Calculated properties

1. MgV2O6 in C2/m: PET-OMAD-S (machine-learned potential) unit cell volume 236.0 Å³, number of formula units Z 2
2. MgZnGeO4 in Imma: DFT (PBEsol) unit cell volume (28 atoms) 289.2 Å³
3. PbNb2GaSb2 in P-4m2: mBEEF unit cell volume 122.2 Å³, number of atoms in the cell 6
4. Ca3GaP3 in Pnma: r2SCAN meta-GGA unit cell volume (Z = 4) 636.7 Å³, volume per atom 22.74 Å³
5. Mg2Y3Tl in P-3m1: r2SCAN meta-GGA unit cell volume (Z = 1) 162.8 Å³
6. ScZrRuCo in F-43m: DFT (PBEsol) unit cell volume (Z = 4) 252.1 Å³
7. α-GaPO4 in P3121: SevenNet-0 (machine-learned potential) unit cell volume 246.0 Å³, number of formula units Z 3, volume per atom 13.67 Å³
8. PbSnBr4 in R-3m: rev-vdW-DF2 unit cell volume (hexagonal axes) 625.0 Å³, number of atoms in the cell 18
9. MgYCu2 in P63/mmc: r2SCAN meta-GGA unit cell volume (8 atoms) 148.1 Å³, volume per atom 18.51 Å³
10. BaPtSn in P-6m2: DFT (PBEsol) unit cell volume (3 atoms) 86.13 Å³
11. YbIr2 in Fd-3m: r2SCAN-L unit cell volume 424.9 Å³, number of formula units Z 8
12. AlIn in P4/mmm: RPBE unit cell volume 45.40 Å³, number of atoms in the cell 2, volume per atom 22.70 Å³
13. Nd6GeV5O24 in Imm2: r2SCAN meta-GGA unit cell volume (72 atoms) 1050 Å³
14. 3C-SiC: DFT (PBE) unit cell volume 83.98 Å³, number of atoms in the cell 8
15. ZrHfO4 in P-4m2: SevenNet-0 (machine-learned potential) unit cell volume 68.97 Å³, number of atoms in the cell 6
16. Y2Ni8GaAl in Cmmm: DFT (PBEsol) unit cell volume 326.6 Å³, number of formula units Z 2, volume per atom 13.61 Å³
17. LaLu3S4 in Pm-3m: PET-OMat-S (machine-learned potential) unit cell volume (Z = 1) 168.5 Å³
18. Cs3RhCl7 in P4/mbm: r2SCAN+rVV10 unit cell volume 683.3 Å³, number of atoms in the cell 22
19. LiTlBeCl6 in P1: r2SCAN+rVV10 unit cell volume 196.7 Å³, number of atoms in the cell 9
20. Hf2Cu2GeSiAs2 in P-4m2: mBEEF unit cell volume 125.2 Å³, number of formula units Z 1, volume per atom 15.66 Å³
21. Ge2InGaS5 in P3m1: rev-vdW-DF2 unit cell volume (9 atoms) 183.4 Å³
22. Ni23B6 in Fm-3m: r2SCAN meta-GGA unit cell volume 1103 Å³, number of formula units Z 4
23. Ba2CuPdSn6 in Amm2: PET-MAD-S 1.6 (machine-learned potential) unit cell volume (20 atoms) 541.0 Å³
24. Cs2CuVSe4 in Fddd: r2SCAN+rVV10 unit cell volume 2017 Å³, number of atoms in the cell 64, volume per atom 31.51 Å³